DFT results

r2SCAN predicts that the lithium actinium neptunium nitride LiAcNp2N4 in Cmcm, #63 has a states at Fermi level with spin-orbit coupling of 0.13 per eV per atom.

r2SCAN+rVV10 shifted to the HSE06 gap predicts that Nb3PoBr7 in P3m1, #156 has a calculated onset above band gap of 0.00 eV, an onset of direct absorption at 10 per μm of 1.78 eV, a direct absorption at 589 nm of 0.0098 per μm and an efficiency of an ideal solar cell 0.5 μm thick by direct absorption of 29.7 %.

r2SCAN gives the Ti-Mo-Ga compound Ti3MoGa2 in P-3m1, #164 a calculated band gap of 0.00 eV.

isotropic Eliashberg theory in r2SCAN predicts that the La-Tc-Co compound La6TcCo in P-31m, #162 has a superconducting temperature by isotropic Eliashberg theory of 3.2 K.

r2SCAN gives MgRb2GeTe4 in I-42m, #121 a lowest optical phonon at the zone centre (negative if imaginary) of 48.85 cm⁻¹.

HSE06 gives C15H15NO2 in P-1 a calculated least direct gap of 2.39 eV and a calculated band gap with spin-orbit coupling of 2.35 eV.

r2SCAN + SOC gives electron carriers in lanthanum vanadium oxide LaV3O9 in C222_1, #20 (remark: The electrons are so heavy that they may hop rather than move in bands, which the calculation assumes) a Seebeck coefficient at 600 K (doping 1e+18 per cm³) of -759 μV/K, a Seebeck coefficient at 600 K (doping 1e+19 per cm³) of -561 μV/K, a Seebeck coefficient at 600 K (doping 1e+20 per cm³) of -363 μV/K and a Seebeck coefficient at 600 K (doping 1e+21 per cm³) of -171 μV/K.

r2SCAN+rVV10 gives Ta2ReSeS5 in Cm a formation energy of -1.04 eV per atom.